First-principles data

Within r²SCAN, IrRuScTa [F-43m, no. 216] is found to have an interband ε2 (0.5 eV) of 81, an interband ε2 (0.75 eV) of 28, an interband ε2 (1 eV) of 18, an interband ε2 (1.25 eV) of 17, an interband ε2 (1.5 eV) of 16 and an interband ε2 (2 eV) of 17.
Within HSE12s, the (110) Hf2PdPt3 surface [P4mm, no. 99] (7.2 Å film) is found to have a density of states within about 0.2 eV of the Fermi level of 0.330 states/eV per atom.
La4LiNiO8 [Cmmm, no. 65] was studied in r²SCAN+U shifted to the HSE06 gap, where its onset of direct absorption at 1 per μm equals 3.76 eV, its theoretical onset above band gap equals 0.12 eV, its onset of direct absorption at 10 per μm equals 4.05 eV, its direct absorption at 589 nm equals 0.00 per μm and its efficiency of an ideal solar cell 0.5 μm thick by direct absorption equals 0.4 %.
N5Ta4 [I4/m, no. 87] was studied in derived from Eliashberg theory (on r²SCAN's linear response, with PBEsol's spin-orbit correction), where its depairing current density without defects equals 86.7 MA/cm².
ZrTi2Si6 [C222] was studied in GGA-PBEsol (remark: without LO-TO splitting), where its top optical phonon equals 383 cm⁻¹.
Within r²SCAN, the (0001) AuGeLa surface [P6_3mc, no. 186] (top layer Au, then Ge) is found to have a work function of 5.15 eV.
Rh (111) in contact with rutile-structured IrO2 (100) was studied in r²SCAN+rVV10, where its work of separation equals 2.97 J/m², its work of adhesion (at most twice the metal's surface energy) equals 2.97 J/m², its contact angle equals 84 degrees and its spacing equals 1.82 Å.
O6PbTi2 [Pbcn, no. 60] was studied in HSE06 with spin-orbit coupling, where its excess of the least direct gap over the band gap by HSE06 with spin-orbit coupling equals 0.09 eV and its narrowing of HSE06's band gap by spin-orbit coupling equals -0.02 eV.
La2Rh6B [Fm-3m] was studied in r²SCAN, where its mean Bader charge (La) equals 1.41 e, its mean Bader charge (Rh) equals -0.47 e and its mean Bader charge (B) equals 0.03 e.
Within r²SCAN, O4RaU [Pbcm, no. 57] is found to have a mean Bader charge (Ra) of 1.68 e, a mean Bader charge (U) of 2.99 e and a mean Bader charge (O) of -1.17 e.
Within r²SCAN+rVV10, As2K2S6Sn [P-3, no. 147] is found to have an elastic constant (C11) of 86.2 GPa, an elastic constant (C12) of 38.8 GPa, an elastic constant (C13) of 10.8 GPa, an elastic constant (C33) of 46.9 GPa, an elastic constant (C44) of 12.5 GPa and an elastic constant (C14) of 1.1 GPa.
Within r²SCAN, MgAgGa6 [Cmmm] is found to have a resistivity times mean free path along worst axis of 8.79 ×10⁻¹⁶ Ω m².
Dy2K3O6Tb [C2/m, no. 12] was studied in r²SCAN, where its electron density of states mass equals 1.5 m_e, its effective density of conduction states at 300 K equals 4.6e+19 per cm³, its distance to the next conduction band equals 0.75 eV, its hole mass equals 2.1 m_e, its hole density of states mass equals 4.1 m_e and its effective density of valence states at 300 K equals 2.1e+20 per cm³.
Within r²SCAN, BaLaNO [Pca21] is found to have a mean electron mass of 0.45 electron masses.
Within GGA-PBEsol, Co2Ni5Pd2 [C2/m, no. 12] (remark: without LO-TO splitting) is found to have a top optical phonon of 269 cm⁻¹.
Li2Ag3OsO6 [C2/m] was studied in r²SCAN, where its distance to the next valence band of its spin equals 0.41 eV.